First-principles data

ZnGa₂SeS₃ [P1, No. 1] | DFT (r2SCAN) | isochoric heat capacity (50 K): 42.7 J/(mol K) | isochoric heat capacity (100 K): 91.7 J/(mol K) | isochoric heat capacity (200 K): 141.4 J/(mol K) | isochoric heat capacity (298 K): 157.5 J/(mol K) | isochoric heat capacity (600 K): 170.1 J/(mol K) | isochoric heat capacity (1000 K): 172.9 J/(mol K)
Ag₃In₂(PO₄)₃ [C2/c, No. 15] | DFT (r2SCAN) | isochoric heat capacity (50 K): 98 J/(mol K) | isochoric heat capacity (100 K): 184 J/(mol K) | isochoric heat capacity (200 K): 290 J/(mol K) | isochoric heat capacity (298 K): 354 J/(mol K) | isochoric heat capacity (600 K): 442 J/(mol K) | isochoric heat capacity (1000 K): 476 J/(mol K)
BaSi₆ON₈ [Imm2, No. 44] | DFT (r2SCAN) | isochoric heat capacity (50 K): 27 J/(mol K) | isochoric heat capacity (100 K): 70 J/(mol K) | isochoric heat capacity (200 K): 160 J/(mol K) | isochoric heat capacity (298 K): 229 J/(mol K) | isochoric heat capacity (600 K): 333 J/(mol K) | isochoric heat capacity (1000 K): 371 J/(mol K)
ordered MgSe₀.₇₅S₀.₂₅ [Pmn2₁, No. 31] | r2SCAN+rVV10 | isochoric heat capacity (50 K): 12.6 J/(mol K) | isochoric heat capacity (100 K): 26.4 J/(mol K) | isochoric heat capacity (200 K): 40.6 J/(mol K) | isochoric heat capacity (298 K): 45.2 J/(mol K) | isochoric heat capacity (600 K): 48.6 J/(mol K) | isochoric heat capacity (1000 K): 49.4 J/(mol K)
ordered BaTe₀.₇₅Se₀.₂₅ [Pmmm, No. 47] | r2SCAN+rVV10 | isochoric heat capacity (50 K): 31.0 J/(mol K) | isochoric heat capacity (100 K): 43.8 J/(mol K) | isochoric heat capacity (200 K): 48.2 J/(mol K) | isochoric heat capacity (298 K): 49.2 J/(mol K) | isochoric heat capacity (600 K): 49.6 J/(mol K) | isochoric heat capacity (1000 K): 49.8 J/(mol K)
BaLa₂MnS₅ [I4/mcm, No. 140] | DFT (r2SCAN) | isochoric heat capacity (50 K): 76.5 J/(mol K) | isochoric heat capacity (100 K): 146.7 J/(mol K) | isochoric heat capacity (200 K): 195.3 J/(mol K) | isochoric heat capacity (298 K): 209.7 J/(mol K) | isochoric heat capacity (600 K): 220.5 J/(mol K) | isochoric heat capacity (1000 K): 223.2 J/(mol K)
Al₂Si₂O₅(OH)₄ [Cc, No. 9] | r2SCAN+rVV10 | isochoric heat capacity (50 K): 19 J/(mol K) | isochoric heat capacity (100 K): 70 J/(mol K) | isochoric heat capacity (200 K): 168 J/(mol K) | isochoric heat capacity (298 K): 238 J/(mol K) | isochoric heat capacity (600 K): 333 J/(mol K) | isochoric heat capacity (1000 K): 372 J/(mol K); vs measured: heat capacity 239.49 J/(mol K) (dickite, 298 K)
CaGaAlSe₄ [P4/nbm, No. 125] | r2SCAN+rVV10 | isochoric heat capacity (50 K): 58.1 J/(mol K) | isochoric heat capacity (100 K): 110.6 J/(mol K) | isochoric heat capacity (200 K): 150.5 J/(mol K) | isochoric heat capacity (298 K): 162.4 J/(mol K) | isochoric heat capacity (600 K): 171.5 J/(mol K) | isochoric heat capacity (1000 K): 173.6 J/(mol K)
ZrGe₂O₆ [C2/c, No. 15] | DFT (r2SCAN) | isochoric heat capacity (50 K): 27.0 J/(mol K) | isochoric heat capacity (100 K): 69.3 J/(mol K) | isochoric heat capacity (200 K): 127.8 J/(mol K) | isochoric heat capacity (298 K): 161.1 J/(mol K) | isochoric heat capacity (600 K): 202.5 J/(mol K) | isochoric heat capacity (1000 K): 216.0 J/(mol K)
AgIrS₂ [P2₁/m, No. 11] | DFT (r2SCAN) | isochoric heat capacity (50 K): 26.0 J/(mol K) | isochoric heat capacity (100 K): 48.4 J/(mol K) | isochoric heat capacity (200 K): 77.2 J/(mol K) | isochoric heat capacity (298 K): 88.0 J/(mol K) | isochoric heat capacity (600 K): 96.4 J/(mol K) | isochoric heat capacity (1000 K): 98.4 J/(mol K)
Sr₂ScGaSe₅ [Cmc2₁, No. 36] | r2SCAN+rVV10 | isochoric heat capacity (50 K): 83.7 J/(mol K) | isochoric heat capacity (100 K): 159.3 J/(mol K) | isochoric heat capacity (200 K): 203.4 J/(mol K) | isochoric heat capacity (298 K): 214.2 J/(mol K) | isochoric heat capacity (600 K): 222.3 J/(mol K) | isochoric heat capacity (1000 K): 223.2 J/(mol K)
Ba₂RuOF₆ [Cc, No. 9] | DFT (r2SCAN) | isochoric heat capacity (50 K): 56 J/(mol K) | isochoric heat capacity (100 K): 122 J/(mol K) | isochoric heat capacity (200 K): 188 J/(mol K) | isochoric heat capacity (298 K): 215 J/(mol K) | isochoric heat capacity (600 K): 239 J/(mol K) | isochoric heat capacity (1000 K): 246 J/(mol K)
La₂NHTe [I4̄m2, No. 119] | DFT (r2SCAN) | isochoric heat capacity (50 K): 38.0 J/(mol K) | isochoric heat capacity (100 K): 64.5 J/(mol K) | isochoric heat capacity (200 K): 86.0 J/(mol K) | isochoric heat capacity (298 K): 97.5 J/(mol K) | isochoric heat capacity (600 K): 114.0 J/(mol K) | isochoric heat capacity (1000 K): 120.5 J/(mol K)
LiMgPO₄ [Pnma, No. 62] | DFT (r2SCAN) | isochoric heat capacity (50 K): 7.7 J/(mol K) | isochoric heat capacity (100 K): 37.1 J/(mol K) | isochoric heat capacity (200 K): 86.8 J/(mol K) | isochoric heat capacity (298 K): 114.8 J/(mol K) | isochoric heat capacity (600 K): 151.9 J/(mol K) | isochoric heat capacity (1000 K): 165.2 J/(mol K)
MgTi₃N [Pm3̄m, No. 221] | DFT (r2SCAN) | isochoric heat capacity (50 K): 12.5 J/(mol K) | isochoric heat capacity (100 K): 47.0 J/(mol K) | isochoric heat capacity (200 K): 87.5 J/(mol K) | isochoric heat capacity (298 K): 104.0 J/(mol K) | isochoric heat capacity (600 K): 118.5 J/(mol K) | isochoric heat capacity (1000 K): 122.5 J/(mol K)
Ag₆SiO₄(SO₄) [I4₁/amd, No. 141] | DFT (r2SCAN) | isochoric heat capacity (50 K): 109 J/(mol K) | isochoric heat capacity (100 K): 186 J/(mol K) | isochoric heat capacity (200 K): 261 J/(mol K) | isochoric heat capacity (298 K): 306 J/(mol K) | isochoric heat capacity (600 K): 365 J/(mol K) | isochoric heat capacity (1000 K): 386 J/(mol K)
CuHg2GaSe4 [I-42m] | r2SCAN+rVV10 | isochoric heat capacity (50 K): 87.2 J/(mol K) | isochoric heat capacity (100 K): 146.4 J/(mol K) | isochoric heat capacity (200 K): 182.4 J/(mol K) | isochoric heat capacity (298 K): 192.0 J/(mol K) | isochoric heat capacity (600 K): 197.6 J/(mol K) | isochoric heat capacity (1000 K): 199.2 J/(mol K)
Cs₂ZnCl₄ [Pnma, No. 62] | r2SCAN+rVV10 | isochoric heat capacity (50 K): 93.8 J/(mol K) | isochoric heat capacity (100 K): 133.7 J/(mol K) | isochoric heat capacity (200 K): 159.6 J/(mol K) | isochoric heat capacity (298 K): 167.3 J/(mol K) | isochoric heat capacity (600 K): 172.9 J/(mol K) | isochoric heat capacity (1000 K): 173.6 J/(mol K)
KInBr₄ [Pnna, No. 52] | r2SCAN+rVV10 | isochoric heat capacity (50 K): 87.0 J/(mol K) | isochoric heat capacity (100 K): 121.8 J/(mol K) | isochoric heat capacity (200 K): 141.0 J/(mol K) | isochoric heat capacity (298 K): 145.2 J/(mol K) | isochoric heat capacity (600 K): 148.8 J/(mol K) | isochoric heat capacity (1000 K): 149.4 J/(mol K)
α-Sr₂Cu(BO₃)₂ | DFT (r2SCAN) | isochoric heat capacity (50 K): 34 J/(mol K) | isochoric heat capacity (100 K): 89 J/(mol K) | isochoric heat capacity (200 K): 152 J/(mol K) | isochoric heat capacity (298 K): 187 J/(mol K) | isochoric heat capacity (600 K): 239 J/(mol K) | isochoric heat capacity (1000 K): 260 J/(mol K)
AgCr₂Te₄ [Fd3̄m, No. 227] | r2SCAN+rVV10 | isochoric heat capacity (50 K): 71.4 J/(mol K) | isochoric heat capacity (100 K): 126.7 J/(mol K) | isochoric heat capacity (200 K): 159.6 J/(mol K) | isochoric heat capacity (298 K): 167.3 J/(mol K) | isochoric heat capacity (600 K): 172.9 J/(mol K) | isochoric heat capacity (1000 K): 173.6 J/(mol K)
Ni(C₂H₈N₂)(C₂O₄) [C2/m, No. 12] | r2SCAN+rVV10 | isochoric heat capacity (50 K): 32 J/(mol K) | isochoric heat capacity (100 K): 82 J/(mol K) | isochoric heat capacity (200 K): 146 J/(mol K) | isochoric heat capacity (298 K): 194 J/(mol K) | isochoric heat capacity (600 K): 298 J/(mol K) | isochoric heat capacity (1000 K): 370 J/(mol K)
VO2 [C2/m] | r2SCAN+U | isochoric heat capacity (50 K): 3.9 J/(mol K) | isochoric heat capacity (100 K): 16.8 J/(mol K) | isochoric heat capacity (200 K): 40.2 J/(mol K) | isochoric heat capacity (298 K): 53.7 J/(mol K) | isochoric heat capacity (600 K): 68.1 J/(mol K) | isochoric heat capacity (1000 K): 72.3 J/(mol K); vs measured: VO2 (P21/c): heat capacity 59 J/(mol K) (298 K)
Na₂UO₂(BO₃) [Cmcm, No. 63] | r2SCAN+U | isochoric heat capacity (50 K): 40.5 J/(mol K) | isochoric heat capacity (100 K): 90.9 J/(mol K) | isochoric heat capacity (200 K): 142.2 J/(mol K) | isochoric heat capacity (298 K): 167.4 J/(mol K) | isochoric heat capacity (600 K): 201.6 J/(mol K) | isochoric heat capacity (1000 K): 215.1 J/(mol K)
Be₃Mn₄Ge₃O₁₂S [P4̄3n, No. 218] | r2SCAN+U | isochoric heat capacity (50 K): 60 J/(mol K) | isochoric heat capacity (100 K): 166 J/(mol K) | isochoric heat capacity (200 K): 308 J/(mol K) | isochoric heat capacity (298 K): 400 J/(mol K) | isochoric heat capacity (600 K): 515 J/(mol K) | isochoric heat capacity (1000 K): 550 J/(mol K)
KZn2(BO3)Br2 [R32] | DFT (r2SCAN) | isochoric heat capacity (50 K): 66.6 J/(mol K) | isochoric heat capacity (100 K): 113.4 J/(mol K) | isochoric heat capacity (200 K): 153.9 J/(mol K) | isochoric heat capacity (298 K): 174.6 J/(mol K) | isochoric heat capacity (600 K): 204.3 J/(mol K) | isochoric heat capacity (1000 K): 216.0 J/(mol K)
BaAl₂Se₄ [Cccm, No. 66] | r2SCAN+rVV10 | isochoric heat capacity (50 K): 62.3 J/(mol K) | isochoric heat capacity (100 K): 107.8 J/(mol K) | isochoric heat capacity (200 K): 147.0 J/(mol K) | isochoric heat capacity (298 K): 160.3 J/(mol K) | isochoric heat capacity (600 K): 170.8 J/(mol K) | isochoric heat capacity (1000 K): 172.9 J/(mol K)
CaNiSi2 [Cmcm] | DFT (r2SCAN) | isochoric heat capacity (50 K): 13.6 J/(mol K) | isochoric heat capacity (100 K): 45.2 J/(mol K) | isochoric heat capacity (200 K): 78.0 J/(mol K) | isochoric heat capacity (298 K): 88.8 J/(mol K) | isochoric heat capacity (600 K): 96.8 J/(mol K) | isochoric heat capacity (1000 K): 98.8 J/(mol K)
LiNd₂HO₃ [Immm, No. 71] | DFT (r2SCAN) | isochoric heat capacity (50 K): 21.0 J/(mol K) | isochoric heat capacity (100 K): 56.0 J/(mol K) | isochoric heat capacity (200 K): 102.9 J/(mol K) | isochoric heat capacity (298 K): 126.7 J/(mol K) | isochoric heat capacity (600 K): 156.1 J/(mol K) | isochoric heat capacity (1000 K): 166.6 J/(mol K)
HgCd₂Te₃ [Cmc2₁, No. 36] | r2SCAN+rVV10 | isochoric heat capacity (50 K): 84.0 J/(mol K) | isochoric heat capacity (100 K): 124.8 J/(mol K) | isochoric heat capacity (200 K): 142.8 J/(mol K) | isochoric heat capacity (298 K): 146.4 J/(mol K) | isochoric heat capacity (600 K): 148.8 J/(mol K) | isochoric heat capacity (1000 K): 149.4 J/(mol K)
CdSb₂O₆ [P3̄1m, No. 162] | DFT (r2SCAN) | isochoric heat capacity (50 K): 28.8 J/(mol K) | isochoric heat capacity (100 K): 67.5 J/(mol K) | isochoric heat capacity (200 K): 127.8 J/(mol K) | isochoric heat capacity (298 K): 165.6 J/(mol K) | isochoric heat capacity (600 K): 206.1 J/(mol K) | isochoric heat capacity (1000 K): 217.8 J/(mol K)
Ba₂ZrSe₂S₂ [I4/mmm, No. 139] | r2SCAN+rVV10 | isochoric heat capacity (50 K): 78.4 J/(mol K) | isochoric heat capacity (100 K): 126.7 J/(mol K) | isochoric heat capacity (200 K): 156.8 J/(mol K) | isochoric heat capacity (298 K): 165.9 J/(mol K) | isochoric heat capacity (600 K): 172.2 J/(mol K) | isochoric heat capacity (1000 K): 173.6 J/(mol K)